Calculated properties

| Crystal | Space group | Theory | Remark | Net magnetic moment [μB per formula unit] |
|---|---|---|---|---|
| Mg16Sn16As15P16N | C2 | HSEsol | - | 0.00 |
| GdPtSi | I41md | vdW-DF2 | other calculations of this phase find no net moment | 7.05 |
| Na2Ti2VO7 | P21/m | r²SCAN | another spin order may be lower | 1.00 |
| Ca7SiSb2O2 | I4/mmm | r2SCAN+rVV10 | - | 0.00 |
| Ba3Au | Cmcm | r2SCAN+rVV10 | - | 0.51 |
| Ba2BiSnO6 | Fm-3m | r²SCAN | - | 0.00 |
| Co3Ag | Pmmn | PBEsol+SOC | another spin order may be lower | 5.20 |
| GdBe2 | Fd-3m | r2SCAN+rVV10 | - | 0.00 |
| LiAlSi2P4 | I-4 | r2SCAN+rVV10 | - | 0.00 |
| TiCuAgF8 | P3m1 | BLYP | another spin order may be lower | 0.66 |
| W6Mo4Ni5 | P42/mnm | PBE | - | 0.00 |
| KMnO2 | Pna21 | r2SCAN+U | - | 0.00 |
| Ru4CoAu4 | I4/mmm | HSE06 | another spin order may be lower | 8.20 |
| GdCu18In9Ga8O36 | P3m1 | r²SCAN | the magnetic order is undecided | 7.00 |
| Sr5In2Al3Sn | P-6m2 | r²SCAN | - | 0.00 |
| SrHfGeO5 | C2/c | r²SCAN | - | 0.00 |